Computed values

Task: estimate the PBEsol result for rutile-type PdF2 [P42/mnm] (remark: doubtful: a missing or small moment may come from starting with too little spin, or none).
Answer: cell volume (Z = 2) 81.11 Å³

Q: What does PBEsol give for TaWN [P3m1]?
A: The cell volume (3 atoms) is 37.91 Å³ and the volume per atom is 12.64 Å³.

Q: What does PBEsol give for Sc8C4Sb2AsP [Imm2]?
A: The cell volume is 529.8 Å³ and the number of atoms in the cell is 32.

Q: What does LDA give for ordered Cd0.5Mg0.5Te [P3m1]?
A: The cell volume (4 atoms) is 132.2 Å³ and the volume per atom is 33.05 Å³.

Q: What does BEEF-vdW give for wurtzite InN [P63mc]?
A: The cell volume is 65.12 Å³, the number of atoms in the cell is 4 and the volume per atom is 16.28 Å³.

Task: estimate the r2SCAN+rVV10 result for cubic strontium thorate.
Answer: cell volume 93.05 Å³ and number of formula units Z 1

Q: What does SevenNet-l3i5 (machine-learned potential) give for MnFeCoPd [I-4m2] (remark: not the ground state)?
A: The cell volume (8 atoms) is 98.60 Å³.

Q: What does HSE06 give for Cd3BeS2Te2 [Pm]?
A: The cell volume (8 atoms) is 215.2 Å³.

Q: What does r²SCAN give for lanthanum orthotantalate [I4_1/a]?
A: The cell volume (Z = 4) is 339.2 Å³.

Q: What does PET-OMat-S (machine-learned potential) give for Gd2Co2Si5Ge [Amm2]?
A: The cell volume is 323.8 Å³ and the number of formula units Z is 2.

Q: What does r2SCAN+rVV10 give for Cs3NaAu [Cmcm]?
A: The cell volume is 1305 Å³, the number of atoms in the cell is 20 and the volume per atom is 65.24 Å³.

Q: What does PBE+D3(BJ) give for WVO4 [P-6m2]?
A: The cell volume is 66.17 Å³ and the number of atoms in the cell is 6.

Q: What does r2SCAN+U give for La3Cu2O7 [Cmcm]?
A: The cell volume (Z = 4) is 613.0 Å³.

Task: estimate the PET-OMat-S (machine-learned potential) result for calcium silicon nitride [I-42d].
Answer: cell volume (16 atoms) 197.0 Å³

Task: estimate the PBEsol result for MoSi2-type AlAu2.
Answer: cell volume 96.72 Å³ and number of formula units Z 2

Task: estimate the PET-MAD-S 1.6 (machine-learned potential) result for B2 YCu.
Answer: cell volume 41.57 Å³, number of atoms in the cell 2 and volume per atom 20.78 Å³